{"compound": "monoclinic Ba6 S2 Se1 Te3", "space_group": "C2/m, monoclinic", "system": "vacancy on the selenium sublattice", "method": "r2SCAN+rVV10 with HSE06 band edges", "remark": "further charges may be stable", "unpaired-spin count for q = +2": 0.00, "unpaired-spin count for q = +1": 1, "unpaired-spin count for q = 0": 0.00}
{"compound": "4H-SiC", "system": "boron atom occupying a carbon lattice site, site 2a at 0 0 0.19", "method": "r2SCAN with HSE06 band edges", "unpaired-spin count for q = 0": 1, "unpaired-spin count for q = -1": 0.00}
{"compound": "CaAs2O6", "space_group": "P-31m", "system": "Si on As's site", "method": "r2SCAN with HSE06 band edges", "remark": "further charges may be stable", "unpaired-spin count for q = 0": 1, "unpaired-spin count for q = -1": 0.00}
{"compound": "Al1 N1", "system": "tungsten atom occupying an aluminum lattice site", "method": "r2SCAN with HSE06 band edges", "unpaired-spin count for q = +3": 0.00, "unpaired-spin count for q = +2": 1, "unpaired-spin count for q = +1": 2, "unpaired-spin count for q = 0": 1, "unpaired-spin count for q = -1": 0.00, "unpaired-spin count for q = -2": 1}
{"compound": "rhombohedral Ge1 I6 K2 O18", "space_group": "R-3, rhombohedral", "system": "aluminum atom occupying a germanium lattice site", "method": "r2SCAN with HSE06 band edges", "unpaired-spin count for q = +2": 1, "unpaired-spin count for q = +1": 0.00, "unpaired-spin count for q = 0": 1, "unpaired-spin count for q = -1": 0.00}
{"compound": "trigonal In2 O6 Te1", "space_group": "P321, trigonal", "system": "vacancy on the tellurium sublattice, site 1a at 0 0 0", "method": "r2SCAN with HSE06 band edges", "unpaired-spin count for q = +2": 0.00, "unpaired-spin count for q = +1": 1, "unpaired-spin count for q = 0": 0.00, "unpaired-spin count for q = -2": 0.00, "unpaired-spin count for q = -3": 1}
{"compound": "Mg2GeSe4", "space_group": "Pnma", "system": "Se on Ge's site", "method": "r2SCAN with HSE06 band edges", "remark": "further charges may be stable", "unpaired-spin count for q = +1": 1, "unpaired-spin count for q = 0": 0.00, "unpaired-spin count for q = -1": 1, "unpaired-spin count for q = -2": 0.00}
{"compound": "triclinic Ba1 P8", "space_group": "P-1, triclinic", "system": "vacancy on the barium sublattice", "method": "r2SCAN with HSE06 band edges", "remark": "further charges may be stable", "unpaired-spin count for q = -1": 1, "unpaired-spin count for q = -2": 0.00}
{"compound": "orthorhombic Ba2 Bi2 Ca1", "space_group": "Cmc2₁, orthorhombic", "system": "bismuth self-interstitial", "method": "r2SCAN+rVV10 with HSE06 band edges", "unpaired-spin count for q = +2": 1, "unpaired-spin count for q = +1": 0.00, "unpaired-spin count for q = 0": 1, "unpaired-spin count for q = -1": 0.00}
{"compound": "olivine-type Mg₂SiSe₄", "system": "europium atom occupying a magnesium lattice site, site 4c at 0.23 0.25 0.49", "method": "r2SCAN with HSE06 band edges", "unpaired-spin count for q = +1": 6, "unpaired-spin count for q = 0": 7}
{"compound": "TlAgTe", "space_group": "Pnma", "system": "Fe on Ag's site", "method": "r2SCAN+rVV10 with HSE06 band edges", "unpaired-spin count for q = +2": 5, "unpaired-spin count for q = +1": 4, "unpaired-spin count for q = 0": 3}
{"compound": "monoclinic C4 N5 Rb1", "space_group": "P2₁/c, monoclinic", "system": "sulfur atom occupying a nitrogen lattice site, site 4e at 0.12 0.63 0.91", "method": "r2SCAN with HSE06 band edges", "remark": "further charges may be stable", "unpaired-spin count for q = +1": 0.00, "unpaired-spin count for q = 0": 1}
{"compound": "monoclinic Na2 O5 Te2", "space_group": "C2/c, monoclinic", "system": "cobalt atom occupying a tellurium lattice site, site 8f at 0.06 0.5 0.18", "method": "r2SCAN with HSE06 band edges", "remark": "further charges may be stable", "unpaired-spin count for q = 0": 3, "unpaired-spin count for q = -1": 4, "unpaired-spin count for q = -2": 3, "unpaired-spin count for q = -3": 2}
{"compound": "Ca2PdO4", "space_group": "Pbam", "system": "La on Ca's site", "method": "r2SCAN with HSE06 band edges", "remark": "further charges may be stable", "unpaired-spin count for q = +1": 0.00, "unpaired-spin count for q = 0": 1}
{"compound": "T-YTaO4", "space_group": "I41/a", "system": "Ta vacancy", "method": "r2SCAN with HSE06 band edges", "unpaired-spin count for q = +2": 1, "unpaired-spin count for q = +1": 0.00, "unpaired-spin count for q = 0": 1, "unpaired-spin count for q = -2": 1, "unpaired-spin count for q = -5": 0.00}
{"compound": "orthorhombic Bi1 Cu1 Pt1 S3", "space_group": "P2₁2₁2₁, orthorhombic", "system": "vacancy on the sulfur sublattice, site 4a at 0.24 0.13 0.91", "method": "r2SCAN with HSE06 band edges", "unpaired-spin count for q = 0": 0.00, "unpaired-spin count for q = -1": 1, "unpaired-spin count for q = -2": 0.00}
{"compound": "trigonal Cu1 S2 Sc1", "space_group": "P3m1, trigonal", "system": "vanadium atom occupying a scandium lattice site", "method": "r2SCAN with HSE06 band edges", "unpaired-spin count for q = 0": 2, "unpaired-spin count for q = -1": 3}
{"compound": "Cs3Al2Sb3", "space_group": "P21/m", "system": "interstitial Sb", "method": "r2SCAN+rVV10 with HSE06 band edges", "unpaired-spin count for q = +1": 0.00, "unpaired-spin count for q = 0": 1, "unpaired-spin count for q = -1": 0.00}
{"compound": "monoclinic Ag1 As1 O5 Sn1", "space_group": "C2/c, monoclinic", "system": "antisite silver on the tin sublattice", "method": "r2SCAN with HSE06 band edges", "unpaired-spin count for q = 0": 1, "unpaired-spin count for q = -1": 0.00, "unpaired-spin count for q = -2": 1}
{"compound": "monoclinic Li3 O6 Sb1 Zn2", "space_group": "C2/m, monoclinic", "system": "magnesium atom occupying a lithium lattice site, site 4g at 0 0.33 0", "method": "r2SCAN with HSE06 band edges", "remark": "further charges may be stable", "unpaired-spin count for q = +1": 0.00, "unpaired-spin count for q = 0": 1}
{"compound": "CaGa2Se4", "space_group": "I422", "system": "Ca vacancy", "method": "r2SCAN+rVV10 with HSE06 band edges", "unpaired-spin count for q = 0": 0.00, "unpaired-spin count for q = -1": 1, "unpaired-spin count for q = -2": 0.00}
{"compound": "tetragonal Al1 Br4 Cu1", "space_group": "P-42c, tetragonal", "system": "hydrogen interstitial", "method": "r2SCAN+rVV10 with HSE06 band edges", "unpaired-spin count for q = +1": 0.00, "unpaired-spin count for q = 0": 1, "unpaired-spin count for q = -1": 0.00}
{"compound": "Cs2Sn(NH2)6", "space_group": "P-3", "system": "Sb on Sn's site", "method": "r2SCAN+rVV10 with HSE06 band edges", "unpaired-spin count for q = +1": 0.00, "unpaired-spin count for q = 0": 1, "unpaired-spin count for q = -1": 0.00}
{"compound": "beta-Sr₂SiO₄", "system": "vacancy on the strontium sublattice, site 4e at 0.31 0.16 0.08", "method": "r2SCAN with HSE06 band edges", "remark": "further charges may be stable", "unpaired-spin count for q = 0": 0.00, "unpaired-spin count for q = -1": 1, "unpaired-spin count for q = -2": 0.00}